Computed values

Within r2SCAN+U, tetragonal Ti2CoCaO6 in P42/nmc, No. 137 (remark: the magnetic order is undecided) is found to have a net moment of 0.00 μB/formula unit.
Within PBEsol, Co2AuIn2 in P3m1 (remark: doubtful; another spin order may be lower) is found to have a net moment of 1.90 μB/formula unit.
Within r2SCANh, tetragonal Ga16Bi7AsS32 in I4, No. 79 is found to have a net moment of 0.00 μB/formula unit.
cubic PbAgAu2 in Fm-3m, No. 225 was studied in r2SCAN+rVV10, where its net moment equals 0.00 μB/formula unit.